DFT results

crystal  symmetry  theory  avg. Bader charge (K) [e]  avg. Bader charge (Ac) [e]  avg. Bader charge (Se) [e]
tetragonal AcKSe4  P4/nbm, #125  r2SCAN+rVV10  0.82  1.97  -0.70